Calculated properties

According to r2SCAN + spin-orbit coupling, Zr2TiSe6 [C2/m] (remark: The undoped crystal's own electrons and holes change the coefficient by 10 μV/K or more up to 10¹⁹ per cm³ at 300 K, up to 10²⁰ at 600 K and up to 10²⁰ at 900 K, and the second set's often at heavier doping and lower temperature too. Those values hang on the gap, and on giving electrons and holes the same relaxation time. r2SCAN usually makes a gap too narrow. HSE06 gives these bands a gap of 0.47 eV) has an undoped σ/τ along the least conducting axis at 300 K of 0.12 ×10¹⁸ per Ω m s, an undoped σ/τ along the least conducting axis at 600 K of 1.5 ×10¹⁸ per Ω m s and an undoped σ/τ along the least conducting axis at 900 K of 4.3 ×10¹⁸ per Ω m s.

According to r2SCAN + spin-orbit coupling, Cu2CdSnTe2Se2 [Fmm2] (remark: The undoped crystal's own electrons and holes change the coefficient by 10 μV/K or more up to 10¹⁹ per cm³ at 300 K, up to 10²⁰ at 600 K and up to 10²⁰ at 900 K, and the second set's often at heavier doping and lower temperature too. Those values, of which some even have their sign reversed, hang on the overlap, and on giving electrons and holes the same relaxation time. r2SCAN can close a real gap. HSE06 gives these bands a gap of 0.39 eV) has an intrinsic σ/τ along c at 300 K of 1.2 ×10¹⁸ per Ω m s, an intrinsic σ/τ along c at 600 K of 2.9 ×10¹⁸ per Ω m s and an intrinsic σ/τ along c at 900 K of 5.2 ×10¹⁸ per Ω m s.

At the r2SCAN + spin-orbit coupling level, InGeSe [R-3m] (remark: The undoped crystal's own electrons and holes change the coefficient by 10 μV/K or more up to 10¹⁸ per cm³ at 600 K and up to 10¹⁹ at 900 K, and the second set's often at heavier doping and lower temperature too. Those values hang on the gap, and on giving electrons and holes the same relaxation time. r2SCAN usually makes a gap too narrow. HSE06 gives these bands a gap of 0.71 eV) shows an undoped electrical conductivity over relaxation time along the a axis at 300 K of 0.00024 ×10¹⁸ per Ω m s, an undoped electrical conductivity over relaxation time along the a axis at 600 K of 0.037 ×10¹⁸ per Ω m s, an undoped electrical conductivity over relaxation time along the a axis at 900 K of 0.24 ×10¹⁸ per Ω m s, an intrinsic σ/τ along c at 300 K of 0.00050 ×10¹⁸ per Ω m s, an intrinsic σ/τ along c at 600 K of 0.066 ×10¹⁸ per Ω m s and an intrinsic σ/τ along c at 900 K of 0.41 ×10¹⁸ per Ω m s.

At the HSE06 + spin-orbit coupling level, Cu2CdGeSeS3 [Cm] shows an electrical conductivity per relaxation time σ/τ of the undoped material in its most conductive direction at 900 K of 0.0012 ×10¹⁸ per Ω m s, a relaxation-time-normalized conductivity at 900 K (undoped, second-highest principal value) of 0.0011 ×10¹⁸ per Ω m s and an undoped σ/τ along the least conducting axis at 900 K of 0.0010 ×10¹⁸ per Ω m s.

At the r2SCAN + spin-orbit coupling level, BaZnSi [P63/mmc] (remark: The undoped crystal's own electrons and holes change the coefficient by 10 μV/K or more up to 10²¹ per cm³ at 300 K, up to 10²¹ at 600 K and up to 10²¹ at 900 K, and the second set's often at heavier doping and lower temperature too. Those values, of which some even have their sign reversed, hang on the overlap, and on giving electrons and holes the same relaxation time. r2SCAN can close a real gap. HSE06 gives these bands no gap) shows an undoped electrical conductivity over relaxation time at 300 K of 90 ×10¹⁸ per Ω m s, an undoped electrical conductivity over relaxation time at 600 K of 91 ×10¹⁸ per Ω m s and an undoped electrical conductivity over relaxation time at 900 K of 93 ×10¹⁸ per Ω m s.

At the r2SCAN + spin-orbit coupling level, aluminum antimonide [P4_2/mnm] (remark: The undoped crystal's own electrons and holes change the coefficient by 10 μV/K or more up to 10¹⁸ per cm³ at 900 K, and the second set's often at heavier doping and lower temperature too. Those values hang on the gap, and on giving electrons and holes the same relaxation time. r2SCAN usually makes a gap too narrow. HSE06 gives these bands a gap of 1.12 eV) shows an undoped electrical conductivity over relaxation time at 600 K of 0.00056 ×10¹⁸ per Ω m s and an undoped electrical conductivity over relaxation time at 900 K of 0.021 ×10¹⁸ per Ω m s.

At the HSE06 + spin-orbit coupling level, CuVO4 (copper vanadium oxide) [Imma] shows an undoped electrical conductivity over relaxation time along the a axis at 900 K of 9.6e-05 ×10¹⁸ per Ω m s, a b-axis electrical conductivity per relaxation time σ/τ of the undoped material at 900 K of 0.00032 ×10¹⁸ per Ω m s and an intrinsic σ/τ along c at 900 K of 2.1e-05 ×10¹⁸ per Ω m s.